Computed values

[r²SCAN+rVV10] C8H12Ag2FeN4O2S2 [P21/c, No. 14]: mean electron effective mass = 0.68 m_e
[GGA-PBEsol] SiGe [P3m1]: mean electron effective mass = 0.25 m_e
[r²SCAN+U] BiFeO3 [R-3, No. 148]: mean electron effective mass = 4.10 m_e
[r²SCAN+U] SrVF6 [P-1, No. 2]: mean electron effective mass = 8.40 m_e
[BEEF-vdW] CsRbSe [F-43m, No. 216]: mean electron effective mass = 0.33 m_e
[r2SCAN meta-GGA] monoclinic HfO2 [P21/c]: mean electron effective mass = 1.60 m_e
[GGA-PBEsol] CsHTe [P21/m] (remark: doubtful): mean electron effective mass = 0.67 m_e
[GGA-PBEsol] MnSc2S2Se2 [P1, No. 1]: mean electron effective mass = 2.66 m_e
[r²SCAN+U+rVV10] CaFe2I8 [C2/m]: mean electron effective mass = 6.00 m_e
[BEEF-vdW] CCl3F3Ge [C2/m], on the lattice of CCl3F3Si (remark: doubtful): mean electron effective mass = 2.36 m_e
[r²SCAN+rVV10] C12H10Br2 [C2/c, No. 15]: mean electron effective mass = 5.30 m_e
[HSE06 hybrid DFT] AgHF2 [P63/mmc, No. 194]: mean electron effective mass = 0.59 m_e
[r²SCAN+rVV10] AuSeO4 [P-1, No. 2]: mean electron effective mass = 2.80 m_e
[MVS] SiS2 [P6322, No. 182]: mean electron effective mass = 0.54 m_e
[r2SCAN meta-GGA] Cs4Si2AsP3 [Cm, No. 8]: mean electron effective mass = 0.57 m_e
[r2SCAN meta-GGA] YbReN3 [C2/c, No. 15]: mean electron effective mass = 1.60 m_e
[rVV10] CH3N3O2Se [P-1, No. 2]: mean electron effective mass = 2.68 m_e
[r2SCAN meta-GGA] CuZnP2O7 [P21/c]: mean electron effective mass = 13.00 m_e
[r2SCAN meta-GGA] Lu2Cu2SrPbS6 [Amm2, No. 38], [100] axis strained uniaxially by -1.5%: mean electron effective mass = 0.65 m_e
[r²SCAN+U] InCr(BO3)2 [R-3, No. 148]: mean electron effective mass = 5.00 m_e
[GFN1-xTB (tight binding)] GeSi9 [I-4, No. 82] (remark: doubtful): mean electron effective mass = 0.37 m_e
[r²SCAN+rVV10] Cs2TiSe4 [C2/m]: mean electron effective mass = 5.60 m_e
[GGA-PBEsol] NaPbSeCl [R3m]: mean electron effective mass = 0.33 m_e
[r²SCAN+U] Sr2FeSbO6 [C2/m]: mean electron effective mass = 2.40 m_e
[r2SCAN meta-GGA] Cs5AuAsP [R-3m], R-3m order with 100% unlike pairs: mean electron effective mass = 0.44 m_e
[optPBE-vdW] C4H6O2 [Fdd2, No. 43], at 2 gigapascals: mean electron effective mass = 1.64 m_e
[r²SCAN+rVV10] C4H4BrCu3N6 [P-1, No. 2]: mean electron effective mass = 2.10 m_e
[r2SCAN meta-GGA] CsSrScF6 [Imma, No. 74]: mean electron effective mass = 3.30 m_e
[r²SCAN+U] NaCeCu2Cl8 [P-1, No. 2]: mean electron effective mass = 11.00 m_e
[r²SCAN+U] corundum-type Cr2O3: mean electron effective mass = 2.90 m_e
[r²SCAN+rVV10] NbClF8 [Pcca, No. 54]: mean electron effective mass = 7.50 m_e
[HSE06 hybrid DFT] Rb2ZnSnTe4 [I-42m, No. 121], under uniaxial strain of -1.5% in the [001] direction, other dimensions fixed: mean electron effective mass = 0.34 m_e